Computed values

* Nb₃VO₁₀ (niobium vanadium oxide) in C2/c, #15: r²SCAN unit cell volume (Z = 4) 764.4 Å³, volume per atom 13.65 Å³
* NbMo₂Al intermetallic in P4/mmm, #123: PBEsol unit cell volume 63.12 Å³, number of atoms in the cell 4
* Bi₂CsClF₆ in R-3m, #166: r²SCAN+rVV10 unit cell volume (hexagonal axes) 588.9 Å³, number of atoms in the cell 30
* NiSc intermetallic in Pm-3m, #221: PBEsol unit cell volume (Z = 1) 30.45 Å³
* BaI₂ (barium iodide) in P-3m1, #164: rev-vdW-DF2 unit cell volume 152.5 Å³, number of formula units Z 1
* GePbC₂ in P3m1, #156: rev-vdW-DF2 unit cell volume 247.5 Å³, number of formula units Z 4
* UB2C in R-3m: r²SCAN unit cell volume (hexagonal axes) 407.2 Å³, number of atoms in the cell 36
* PtPbBiO6 in P312: PBEsol unit cell volume 126.0 Å³, number of formula units Z 1, volume per atom 14.01 Å³
* Zr₄SiTe₂ in Pnma, #62: r²SCAN unit cell volume 619.1 Å³, number of formula units Z 4
* MoW₃Sn₄Ti₆O₃₂ in P1, #1: r²SCAN unit cell volume 526.7 Å³, number of formula units Z 1
* Ni₃Cu₄Ge₂ (nickel copper germanide) in P-62m, #189: r²SCAN unit cell volume (Z = 1) 105.7 Å³
* MoTaSi₂N₅ in R3m, #160: r²SCAN unit cell volume (hexagonal axes, Z = 3) 285.7 Å³, volume per atom 10.58 Å³
* TiS (titanium sulfide) in P-6m2, #187: r²SCAN unit cell volume (2 atoms) 29.66 Å³
* ordered Ge₀.₇₅Si₀.₂₅ in P3m1, #156: PET-OMAD-S (machine-learned potential) unit cell volume 176.0 Å³, number of atoms in the cell 8, volume per atom 22.00 Å³
* LiGa(NH2)4 in P21/c: r²SCAN+rVV10 unit cell volume 464.2 Å³, number of formula units Z 4, volume per atom 8.290 Å³
* CaPdBi₂ intermetallic in P4/nmm, #129: r²SCAN+rVV10 unit cell volume (8 atoms) 205.7 Å³
* V₂HfNb₃GeSi₂ in Amm2, #38: PBEsol unit cell volume 281.5 Å³, number of formula units Z 2
* ScHf5N5 in C2/m: r²SCAN unit cell volume (22 atoms) 276.1 Å³
* CdPb₂SSe₂ in Imm2, #44: SevenNet-l3i5 (machine-learned potential) unit cell volume (12 atoms) 321.4 Å³
* GeNH₃Br₂ in Cm, #8: r²SCAN+D4 unit cell volume 261.5 Å³, number of formula units Z 2
* Pb₂GeSiO₈ in P3m1, #156: PBEsol unit cell volume (12 atoms) 294.9 Å³
* Zr₂O₃S in P2₁, #4: r²SCAN unit cell volume (12 atoms) 172.6 Å³
* Nb₆Ta₃Zr₆NaN₁₂S₆ in P-62m, #189: r²SCAN unit cell volume (Z = 1) 476.3 Å³
* ZnBeSeTe in P3m1, #156: PBEsol unit cell volume (Z = 1) 88.90 Å³